| Compound | Space group | Method | Largest longitudinal e [C/m²] | Largest longitudinal d [pC/N] | Largest shear d [pC/N] | Size of hydrostatic d [pC/N] | Largest longitudinal g [mV m/N] | Largest thickness coupling k2 [%] |
|---|---|---|---|---|---|---|---|---|
| BaZnO2 | P3121 | r²SCAN | 0.73 | 11.4 | 22.9 | 0.0 | 85.1 | 3.2 |